LaPt8Y3 (P3m1) / r2SCAN / field gradient Vzz (La): 0.40 ×10²¹ V/m² / field gradient's asymmetry (La): 0.00 / quadrupole coupling size (La): 2.00 MHz / highest NQR line (La): 0.428 MHz
ordered CsBa0.5Sr0.5Br3 (P21/c) / r2SCAN+U, at the ground state's structure / estimated depth of Ce³⁺'s 5d level below the conduction band: 1.84 eV
Ag5Au3V2 (Amm2) / PBEsol (remark: doubtful) / net magnetic moment: 0.01 μB per atom
Al8Sc3Ti (R3m) / r2SCAN / mean Bader basin volume (Sc): 12.6 Å³ / mean Bader basin volume (Ti): 14.9 Å³ / mean Bader basin volume (Al): 19.6 Å³
beryllium oxide (BeO) (P42/mnm), interstitial Li / r2SCAN with HSE06 band edges / emission width at 300 K (hole capture at charge 0): 1.18 eV
Zn(0001) on a ZnSiN2(100) substrate / r2SCAN+rVV10 (remark: this method failed a lab check: work of separation) / work of separation: 1.30 J/m²
OsSb2(110) on a GaS(0001) substrate / r2SCAN+rVV10 / work of separation: 0.285 J/m² / shortest distance across: 3.44 Å / interface dipole: -0.0754 eV
Cs2P2Si (Ibam) / r2SCAN / calculated band gap: 1.62 eV
C3S6Tm8 (P-31m), against: TiO2 / G0W0 from r2SCAN (remark: 4f levels left out) / calculated band gap by G0W0: 0.88 eV
inverse Heusler Mn2CoGe (F-43m), -0.75% biaxial strain in the (001) plane / LDA / orbital moment of the most magnetic element: 0.013 μB / energy relative to the unstrained cell: 0.668 meV/atom / mean in-plane stress, positive in tension: -1.409 GPa
MnO8P2Ti (P21/m) / r2SCAN+U / field gradient Vzz (Mn): -7.44 ×10²¹ V/m² / field gradient's asymmetry (Mn): 0.20 / quadrupole coupling size (Mn): 59.4 MHz / highest NQR line (Mn): 17.7 MHz / field gradient Vzz (Ti): 5.68 ×10²¹ V/m² / field gradient's asymmetry (Ti): 0.71
Cu3Sn (P63/mmc), Ta at the Cu position, 1 in 18 / WC / density of states within about 0.4 eV of the Fermi level: 0.339 states/eV per atom
Y6Si2TeSe3 (C2/m) / r2SCAN+rVV10 / mean interband ε2 from 800 to 2500 nm: 7.5
GeSb2Te4 (R3m) / r2SCAN+rVV10 / lowest optical phonon at the zone centre (negative if imaginary): 35.40 cm⁻¹
BaBi2Ni2 (C2/m) / r2SCAN / interband ε2 (0.5 eV): 29 / interband ε2 (0.75 eV): 29 / interband ε2 (1 eV): 26 / interband ε2 (1.25 eV): 20 / interband ε2 (1.5 eV): 15 / interband ε2 (2 eV): 9.3
Pm2O3 (P-3m1), holes / r2SCAN + SOC / Seebeck coefficient at 300 K (doping 1e+18 per cm³): 608 μV/K / Seebeck coefficient at 300 K (doping 1e+19 per cm³): 414 μV/K / Seebeck coefficient at 300 K (doping 1e+20 per cm³): 245 μV/K / Seebeck coefficient at 300 K (doping 1e+21 per cm³): 138 μV/K
Y2FeIrO7 (Imma) / r2SCAN+U / field gradient Vzz (Fe): 5.00 ×10²¹ V/m² / field gradient's asymmetry (Fe): 0.86
Ba6SeTe5 (C2/m), p-type transport / HSE06 + SOC / Seebeck coefficient at 900 K (doping 1e+18 per cm³): 646 μV/K / Seebeck coefficient at 900 K (doping 1e+19 per cm³): 448 μV/K / Seebeck coefficient at 900 K (doping 1e+20 per cm³): 256 μV/K / Seebeck coefficient at 900 K (doping 1e+21 per cm³): 99 μV/K
CGaMgSc2 (P4/mmm) / r2SCAN / unscreened plasma energy of free electrons: 4.12 eV / lowest plasmon: 13.31 eV / sunlight absorbed by an opaque piece: 50 % / daylight through a 10 nm film: 37 % / width of hyperbolic range: 0.00 eV / mean interband ε2 from 800 to 2500 nm: 18
Sr2Fe2As2N (C2/m) / r2SCAN / elastic constant (C46): 4.4 GPa
Ge5Se4S (C2/m), holes / HSE06 + SOC / highest power factor over relaxation time (300 K): 6.4 ×10¹⁰ W/(m K² s) / highest power factor over relaxation time (600 K): 38 ×10¹⁰ W/(m K² s) / highest power factor over relaxation time (900 K): 90 ×10¹⁰ W/(m K² s)
PbY2CdO6 (R3) / HSE06 / calculated least direct gap: 2.82 eV / calculated band gap with spin-orbit coupling: 2.81 eV / calculated least direct gap with spin-orbit coupling: 2.81 eV
CoF4Rb (P-1) / r2SCAN+U / Curie Weiss temperature: -2.2 K
LaPSeSr (R3m) / r2SCAN+rVV10 and r2SCAN / elastic constant (C11): 109 GPa / elastic constant (C12): 31.3 GPa / elastic constant (C13): 38.6 GPa / elastic constant (C33): 93.5 GPa / elastic constant (C44): 44.7 GPa / elastic constant (C14): 12.7 GPa
isokite (CaFMgO4P), neutral F-site vacancy, 32-atom cell / PBEsol / net spin moment of the cell: 1 μB / largest spin moment on one atom: 0.055 μB
Cl8CsRb2Tc (P2/m) / r2SCAN+rVV10 / electron density of states mass: 4.5 m_e / effective density of conduction states at 300 K: 2.4e+20 per cm³ / distance to the next conduction band of its spin: 0.86 eV / hole mass: 0.31 m_e / hole density of states mass: 4.3 m_e / effective density of valence states at 300 K: 2.2e+20 per cm³
AcAmN2 (R-3m) / r2SCAN / interband ε2 (0.5 eV): 17 / interband ε2 (0.75 eV): 11 / interband ε2 (1 eV): 11 / interband ε2 (1.25 eV): 9.6 / interband ε2 (1.5 eV): 8.5 / interband ε2 (2 eV): 6.1
SrRuIrO6 (P312) / r2SCAN / gap slope with pressure: -8.1 meV/GPa / calculated gap slope with log volume: 0.70 eV / calculated least direct gap slope with log volume: 0.42 eV / log moment slope with log volume: 0.40 / hydrostatic bulk modulus: 87.2 GPa
AuPd5Ta4 (Cmmm) / r2SCAN / volume: 16.1 Å³ per atom
BiAlSe3 (Ama2) / HSE06 / calculated band gap: 2.22 eV
erbium(III) sulfide (Er2S3) (Pnma) / r2SCAN / hole mass (along c): 0.43 m_e / hole mass (along a): 0.86 m_e / hole mass (along b): 1.8 m_e
CaIn2PdPt (P4/nmm) / r2SCAN / electrons per atom (filled shells, In 5p): 2.2 / band centre from the Fermi level (filled shells, In 5p): -3.05 eV